Bi3IrO7 [P-1] was studied in HSE06, where its hole mass in the heaviest direction equals 8.3 m_e, its hole density of states mass equals 1.9 m_e and its effective density of valence states at 300 K equals 6.4e+19 per cm³.